Computed values

| Crystal | Symmetry | Method | Remark | Total spin moment per formula unit [μB] |
|---|---|---|---|---|
| TlAg$_2$RhF$_6$ | R3, #146 | DFT (r2SCAN) | - | 0.00 |
| ScCr2Te4 | C2/m | DFT (r2SCAN) | - | 7.0 |
| AgInSiS$_4$ | I$\bar{4}$, #82 | DFT (r2SCAN) | - | 0.00 |
| AuSn$_2$SiAs$_3$ | Pc, #7 | DFT (r2SCAN) | - | 0.00 |
| La$_3$Ga$_5$O$_{12}$ | Ia$\bar{3}$d, #230 | r2SCANh | - | 0.00 |
| Yb$_2$AsI | R$\bar{3}$m, #166 | DFT (r2SCAN) | - | 0.00 |
| Ti2Se5 | P21/m | DFT (r2SCAN) | - | 0.00 |
| ThSnTe | I4/mmm, #139 | DFT (PBE) | - | 0.00 |
| OsGaGe | P4/nmm | DFT (r2SCAN) | - | 0.00 |
| Hf$_2$VPt | Fm$\bar{3}$m, #225 | DFT (PBEsol) | another spin order may be lower | 0.98 |
| delafossite AgCrO$_2$ | - | DFT (PBE) | other calculations of this phase find no net moment | 2.30 |
| wurtzite-derived Zn$_3$WN$_4$ | - | r2SCAN+D4 | - | 0.00 |
| Ca$_2$VO$_3$ | P$\bar{3}$m1, #164 | r2SCAN+U | - | 0.00 |
| CoCu$_4$In | Cmc2$_1$, #36 | DFT (PBE) | - | 0.00 |
| RuPdCo | P3m1, #156 | DFT (r2SCAN) | another spin order may be lower | 2.15 |
| Mn$_2$ZnAs$_2$ | P$\bar{4}$m2, #115 | r2SCAN+rVV10 | - | 0.01 |
| Co$_2$Sn$_3$Te$_3$ | R$\bar{3}$, #148 | r2SCAN+rVV10 | - | 0.00 |
| Ag3RhCl8 | C222 | r2SCAN+rVV10 | - | 0.00 |
| MnPdAsO$_6$ | C2/c, #15 | r2SCAN+U | - | 4.00 |
| LiBeP | P4/nmm, #129 | DFT (r2SCAN) | - | 0.00 |
| C$_{16}$H$_{24}$Br$_4$CuN$_2$ | C2, #5 | TPSSh | another spin order may be lower | 1.00 |
| Ru$_2$P$_2$Se | P6$_3$/mmc, #194 | r2SCAN+rVV10 | - | 0.00 |
| LiBiO2 | Ibam | r2SCAN+rVV10 | - | 0.00 |
| Ta$_2$In$_2$C | P$\bar{3}$m1, #164 | DFT (r2SCAN) | - | 0.00 |